formula & symmetry & system & functional & remark & result & experiment \\
\hline
AlB2-type TiB2 & P6/mmm & +1% biaxial strain in the (0001) plane & PET-OMat-S (machine-learned potential) & without LO-TO splitting & top optical phonon 846 cm⁻¹ & - \\
Cs₇Ni₂F₁₁ & I4/mmm & - & r2SCAN+U & - & largest atomic moment 1.74 μB; magnetisation 0.00 T; lead of parallel spins over the best other order -41 meV per magnetic atom & - \\
Pr₂Lu₄O₉ & C2/m & - & DFT-PBE & 4f moments left out & net moment 0.00 μB per atom & - \\
zinc-blende GaP & F-43m & - & DFT-PBEsol & - & hole mass (harmonic mean over directions) 0.206 m_e; shear modulus (Hill average) 53.03 GPa; Young's modulus (Hill average) 131.7 GPa; elastic constant C11 134.5 GPa; elastic constant C12 60.26 GPa & hole mass 0.67 m_e (sphalerite), shear modulus 56 GPa (polycrystal, 298 K), Young's modulus 140 GPa, C11 141.2 GPa (cubic ZnS structure), C12 62.53 GPa (single crystal, 300 K) \\